When a Li-on-Cd substitution in Cd1 Se5 Zn4 in #119 is calculated with HSE06 (remark: further charges may be stable), the (0/-) defect level above the top of the valence band is 0.08 eV and the (0/-) defect level below the bottom of the conduction band is 2.03 eV.
When Si on B's site in calcite-type ScBO3 in R-3c is calculated with r2SCAN with HSE06 band edges, the (+/0) defect level above the top of the valence band is 4.83 eV, the (+/0) defect level below the bottom of the conduction band is 1.46 eV, the (0/-) defect level above the top of the valence band is 4.89 eV and the (0/-) defect level below the bottom of the conduction band is 1.41 eV.
When an O-on-N substitution in C28H16Cu2FeN12 in #2 (Wyckoff position 2i (0.2, 0.79, 0.02)) is calculated with r2SCAN+rVV10 with HSE06 band edges, the (+/0) defect level above the top of the valence band is 1.72 eV and the (+/0) defect level below the bottom of the conduction band is 1.00 eV.
We ran r2SCAN+rVV10 with HSE06 band edges on antisite Na on the K sublattice in Ga1 K6 Na3 Sb4 in #194 (remark: further charges may be stable) and found that its (+/0) defect level above the top of the valence band is 0.14 eV and its (+/0) defect level below the bottom of the conduction band is 1.24 eV.
We ran HSE06 on a Mg-on-Sc substitution in Al7 N8 Sc1 in #8 (remark: further charges may be stable) and found that its (0/-) defect level above the top of the valence band is 0.90 eV and its (0/-) defect level below the bottom of the conduction band is 4.48 eV.
We ran r2SCAN+rVV10 with HSE06 band edges on a N-on-Se substitution in Cu1 Rb2 Se4 Ta1 in #70 (remark: further charges may be stable) and found that its (0/-) defect level above the top of the valence band is 1.24 eV and its (0/-) defect level below the bottom of the conduction band is 1.67 eV.
When Zn on S's site in ZnBe2S3 in Fdd2 (site 16b at 0.02 0.08 0.62) is calculated with r2SCAN with HSE06 band edges, the (2+/+) defect level above the top of the valence band is 1.97 eV, the (2+/+) defect level below the bottom of the conduction band is 2.13 eV, the (+/0) defect level above the top of the valence band is 2.50 eV, the (+/0) defect level below the bottom of the conduction band is 1.60 eV, the (0/-) defect level above the top of the valence band is 3.23 eV and the (0/-) defect level below the bottom of the conduction band is 0.87 eV.
We ran DD-RSH-CAM on a La-on-Ba substitution in Au2 Ba1 O4 in #88 (remark: further charges may be stable) and found that its (+/0) defect level above the top of the valence band is 3.09 eV and its (+/0) defect level below the bottom of the conduction band is 0.98 eV.